First-principles data

SCAN predicts that AgLi2LaP2 (space group #164) has a volume of the conventional unit cell (Z = 1) of 109.2 Å³.
GGA-PBEsol gives La2RhCuGe4 (space group Amm2) a unit cell volume (16 atoms) of 317.6 Å³.